Simulation summary

- Li2ReCl6 [R-3, no. 148]: HSE06+D3(BJ) (remark: doubtful) hole effective mass mh* harmonically averaged over directions 2.024 m_e
- Zn4SbPN6 [Cm, no. 8]: TASK hole effective mass mh* harmonically averaged over directions 0.852 m_e
- K2UO4 (potassium uranate) [Cmmm, no. 65]: GGA-PBEsol hole effective mass mh* harmonically averaged over directions 4.243 m_e, G_Hill 23.37 GPa, Hill Young's modulus EH 58.45 GPa, polycrystalline Poisson's ratio ν (Hill average) 0.251, longitudinal acoustic velocity (polycrystalline average) 4.041 km/s
- ordered Mg5N2Se0.5S1.5 [P1, no. 1]: SCAN hole effective mass mh* harmonically averaged over directions 0.484 m_e
- Rb2PdSSe [Imm2, no. 44]: r2SCAN+D3(BJ)-ATM (remark: doubtful) hole effective mass mh* harmonically averaged over directions 1.196 m_e
- MgSnPAs [Cc, no. 9]: mBJ hole effective mass mh* harmonically averaged over directions 0.330 m_e
- GeO (germanium monoxide) [Imm2, no. 44], 2D form, 2 layers thick: rVV10 (remark: doubtful) hole effective mass mh* harmonically averaged over directions 2.498 m_e
- HgInBr [F-43m]: vdW-DF2 hole effective mass mh* harmonically averaged over directions 0.338 m_e
- Mg2Pb3S4Se [Imm2, no. 44]: GGA-PBEsol hole effective mass mh* harmonically averaged over directions 1.522 m_e
- KSrAs [P4/nmm]: r²SCAN hole effective mass mh* harmonically averaged over directions 0.950 m_e, median optical transition energy E_med 3.773 eV
- ordered CdGe0.5Si0.5N2 [I-42m, no. 121], in the Zn2GeSiN4 lattice: GGA-PBEsol (remark: doubtful) hole effective mass mh* harmonically averaged over directions 0.490 m_e
- GaAl4As4P [I-4m2]: GGA-PBEsol hole effective mass mh* harmonically averaged over directions 0.242 m_e, G_Hill 41.33 GPa, Hill Young's modulus EH 104.7 GPa, elastic stiffness constant C11 138.1 GPa, elastic stiffness constant C12 30.31 GPa